DFT results

r²SCAN gives LuZn12 (space group I4/mmm) a magnetic moment of 0.0 Bohr magnetons per atom.

GGA-PBE gives MoSBr (space group No. 216) a magnetic moment of 0.0 Bohr magnetons per atom.

r²SCAN predicts that PtBeSi (space group No. 20) has a magnetic moment of 0.0 Bohr magnetons per atom.

r²SCAN+rVV10 gives CaLaOs4B4 (space group P4/mmm) a magnetic moment of 0.0 Bohr magnetons per atom.

r²SCAN+rVV10 gives K2GeCl6 (space group No. 87) a magnetic moment of 0.0 Bohr magnetons per atom.

r²SCAN gives CdZnCr4Se8 (space group No. 216) a magnetic moment of 0.9 Bohr magnetons per atom.

r²SCAN+rVV10 gives Bi8B27O36F9 (space group P1) a magnetic moment of 0.0 Bohr magnetons per atom.

r²SCAN gives Li2Tm3PS4 (space group P3m1) (remark: 4f moments left out) a magnetic moment of 0.0 Bohr magnetons per atom.

GGA-PBE predicts that NaInSnS4 (space group No. 10) has a magnetic moment of 0.0 Bohr magnetons per atom.

r²SCAN predicts that LiHg4 (space group No. 229) has a magnetic moment of 0.0 Bohr magnetons per atom.

r²SCAN+U gives TiNb2O3 (space group No. 74) a magnetic moment of 0.0 Bohr magnetons per atom.

r²SCAN predicts that BaIr2GeAs (space group No. 107) has a magnetic moment of 0.0 Bohr magnetons per atom.

r²SCAN gives LaMoSiH (space group No. 129) a magnetic moment of 0.0 Bohr magnetons per atom.

r²SCAN+rVV10 gives Mn5SbTe8 (space group No. 166) a magnetic moment of 0.0 Bohr magnetons per atom.

r²SCAN predicts that LaI2 (space group No. 139) has a magnetic moment of 0.0 Bohr magnetons per atom.

optB86b-vdW gives CaSnI4 (space group Pmma) a magnetic moment of 0.0 Bohr magnetons per atom.

r²SCAN gives BaLaRu2O6 (space group No. 155) a magnetic moment of 0.3 Bohr magnetons per atom.

r²SCAN gives YPb (space group No. 123) (remark: the magnetic order is undecided) a magnetic moment of 0.0 Bohr magnetons per atom.

r²SCAN+U predicts that MnF2 (space group No. 31) has a magnetic moment of 0.0 Bohr magnetons per atom.

r²SCAN predicts that K2Sr2Mo3O12 (space group P1) has a magnetic moment of 0.0 Bohr magnetons per atom.

GGA-PBE gives YAuPb (space group No. 216) a magnetic moment of 0.0 Bohr magnetons per atom.

r²SCAN gives rutile TaO2 (space group P42/mnm) a magnetic moment of 0.0 Bohr magnetons per atom.

r²SCAN+U gives RbLiCrO4 (space group No. 159) a magnetic moment of 0.0 Bohr magnetons per atom.

r²SCAN+U gives Mn2V2O9 (space group No. 71) (remark: the magnetic order is undecided) a magnetic moment of 0.5 Bohr magnetons per atom.

GGA-PBEsol gives TaHS (space group No. 164) a magnetic moment of 0.0 Bohr magnetons per atom.

r²SCAN gives Y3BN3F3 (space group P63/m) a magnetic moment of 0.0 Bohr magnetons per atom.

r²SCAN gives RbPbVO4 (space group No. 173) a magnetic moment of 0.0 Bohr magnetons per atom.

r²SCAN gives Rb2CoGaS4 (space group C2) a magnetic moment of 0.0 Bohr magnetons per atom.

r²SCAN predicts that CeP5 (space group No. 11) (remark: the magnetic order is undecided) has a magnetic moment of 0.2 Bohr magnetons per atom.

r²SCAN+rVV10 gives CsTa3S6 (space group No. 189) a magnetic moment of 0.0 Bohr magnetons per atom.

r²SCAN gives BaRuSn4 (space group I4/mcm) a magnetic moment of 0.0 Bohr magnetons per atom.

r²SCAN predicts that LiAsSe (space group No. 11) has a magnetic moment of 0.0 Bohr magnetons per atom.